Calculated properties

| crystal | symmetry | method | result |
|---|---|---|---|
| Al₃Au₆Eu₂ | R-3c, rhombohedral | r2SCAN | electrons per atom (filled shells, Al 3p) 2.5; band centre from the Fermi level (filled shells, Al 3p) -3.68 eV |
| Co₂GeLa | P6₃/mmc, hexagonal | r²SCAN with spin–orbit coupling | orbital moments (spins along c, Co) 0.051 μB; orbital moments (spins along a, Co) 0.082 μB |